Simulation summary

Within HSE, the (001) surface of Ba2CaWN4 in Fddd (ending in Ba over Ca, from the bulk band edges) is found to have a surface ionisation energy of 2.54 eV.

Within r²SCAN, a neutral missing iron atom in Fe2CoNiPt2 in Fdd2, #43 (Fe-rich) is found to have a formation energy of 1.82 eV.

Within MACE-MPA-0 (machine-learned potential), MgCdHg2Te4 in I-4m2, #119 (remark: without LO-TO splitting) is found to have a highest phonon wavenumber at q = 0 (without LO–TO splitting) of 177 cm-1.

Within r²SCAN, LaIrSiP in P4/nmm, #129 is found to have a principal component of the electric field gradient at the lanthanum site of 6.43 ×10²¹ V/m², a lanthanum electric field gradient (EFG) asymmetry parameter of 0.00, an unsigned quadrupole coupling constant (QCC) of La of 32.0 MHz, a position of the highest-frequency peak in the lanthanum NQR spectrum of 6.87 MHz and a silicon electric field gradient (EFG) asymmetry parameter of 0.00.